First-principles data

radium calcium telluride RaCa₄Te₅ (C2/m, No. 12) / r2SCAN+rVV10 shifted to the HSE06 gap / theoretical absorption onset relative to the band gap: 0.72 eV / lowest photon energy with direct absorption coefficient α_dir ≥ 10 μm⁻¹: 3.30 eV / direct contribution to the absorption coefficient at 589 nm: 0.00 per μm / limiting efficiency of a 0.5-micrometre-thick solar cell based on the direct absorption spectrum: 3.5 %